Computed values

[r²SCAN] Ga2RhZr (space group Cmcm, no. 63): electrons per atom (filled shells, Zr 4d) = 2.9, band centre from the Fermi level (filled shells, Zr 4d) = -2.15 eV, electrons per atom (filled shells, Rh 4d) = 8.3, band centre from the Fermi level (filled shells, Rh 4d) = -2.71 eV, electrons per atom (filled shells, Ga 4s) = 1.0, band centre from the Fermi level (filled shells, Ga 4s) = -7.05 eV
[r²SCAN] Yb3GeO (space group Pnma, no. 62): electrons per atom (filled shells, Ge 4p) = 3.0, band centre from the Fermi level (filled shells, Ge 4p) = -2.37 eV, electrons per atom (filled shells, O 2p) = 4.9, band centre from the Fermi level (filled shells, O 2p) = -6.03 eV
[r²SCAN] In3Ag2Ba (space group C2/m, no. 12): electrons per atom (filled shells, In 5p) = 2.4, band centre from the Fermi level (filled shells, In 5p) = -2.55 eV
[r²SCAN] Ir2ZnBa4O10 (space group Cmc21, no. 36): electrons per atom (filled shells, O 2p) = 5.1, band centre from the valence band top (filled shells, O 2p) = -3.38 eV
[r²SCAN] Ca2Cu3AgSn4 (space group P-4m2): electrons per atom (filled shells, Sn 5p) = 3.4, band centre from the Fermi level (filled shells, Sn 5p) = -2.75 eV
[r²SCAN+rVV10] Bi4RuI2 (space group I4/m, no. 87): electrons per atom (filled shells, Ru 4d) = 7.5, band centre from the valence band top (filled shells, Ru 4d) = -1.90 eV, electrons per atom (filled shells, Bi 6s) = 1.9, band centre from the valence band top (filled shells, Bi 6s) = -10.37 eV, electrons per atom (filled shells, Bi 6p) = 2.9, band centre from the valence band top (filled shells, Bi 6p) = -2.54 eV
[r²SCAN] DyCoGa (space group Pnma): electrons per atom (filled shells, Dy 5d) = 2.3, band centre from the Fermi level (filled shells, Dy 5d) = -2.21 eV, electrons per atom (filled shells, Co 3d) = 7.8, band centre from the Fermi level (filled shells, Co 3d) = -1.93 eV, electrons per atom (filled shells, Ga 4s) = 1.2, band centre from the Fermi level (filled shells, Ga 4s) = -6.72 eV
[r²SCAN] Pd7Sr3Sb2 (space group P2/m, no. 10): electrons per atom (filled shells, Pd 4d) = 9.5, band centre from the Fermi level (filled shells, Pd 4d) = -2.76 eV, electrons per atom (filled shells, Sb 5s) = 1.6, band centre from the Fermi level (filled shells, Sb 5s) = -10.16 eV, electrons per atom (filled shells, Sb 5p) = 3.6, band centre from the Fermi level (filled shells, Sb 5p) = -3.60 eV
[r²SCAN] MgRuIn2 (space group Cmcm): electrons per atom (filled shells, Ru 4d) = 7.7, band centre from the Fermi level (filled shells, Ru 4d) = -1.56 eV, electrons per atom (filled shells, In 5s) = 1.2, band centre from the Fermi level (filled shells, In 5s) = -5.51 eV, electrons per atom (filled shells, In 5p) = 2.2, band centre from the Fermi level (filled shells, In 5p) = -3.05 eV
[r²SCAN] Al4PtIr3Y2 (space group P-4m2, no. 115): electrons per atom (filled shells, Y 4d) = 1.9, band centre from the Fermi level (filled shells, Y 4d) = -2.94 eV, electrons per atom (filled shells, Ir 5d) = 8.3, band centre from the Fermi level (filled shells, Ir 5d) = -2.92 eV, electrons per atom (filled shells, Pt 5d) = 9.0, band centre from the Fermi level (filled shells, Pt 5d) = -4.21 eV
[r²SCAN] In4BaF12 (space group Im-3m, no. 229): electrons per atom (filled shells, F 2p) = 5.6, band centre from the Fermi level (filled shells, F 2p) = -6.98 eV
[r²SCAN] LiH2As3O9 (space group P21/c, no. 14): electrons per atom (filled shells, H 1s) = 0.3, band centre from the valence band top (filled shells, H 1s) = -6.23 eV, electrons per atom (filled shells, As 4s) = 0.6, band centre from the valence band top (filled shells, As 4s) = -9.07 eV, electrons per atom (filled shells, As 4p) = 1.2, band centre from the valence band top (filled shells, As 4p) = -4.96 eV
[r²SCAN] Pd5LaP (space group P4/mmm, no. 123): electrons per atom (filled shells, P 3p) = 3.5, band centre from the Fermi level (filled shells, P 3p) = -5.26 eV
[r²SCAN+rVV10] CdCaRbCl5 (space group C2/c, no. 15): electrons per atom (filled shells, Rb 4p) = 6.0, band centre from the valence band top (filled shells, Rb 4p) = -8.18 eV, electrons per atom (filled shells, Cd 4d) = 10, band centre from the valence band top (filled shells, Cd 4d) = -6.37 eV, electrons per atom (filled shells, Cl 3p) = 5.7, band centre from the valence band top (filled shells, Cl 3p) = -0.96 eV
[r²SCAN] CoPt12Ga3 (space group P4/mmm): electrons per atom (filled shells, Ga 4p) = 2.1, band centre from the Fermi level (filled shells, Ga 4p) = -5.02 eV
[r²SCAN+U] double perovskite ReFeMn2O6: electrons per atom (filled shells, O 2p) = 5.1, band centre from the valence band top (filled shells, O 2p) = -4.96 eV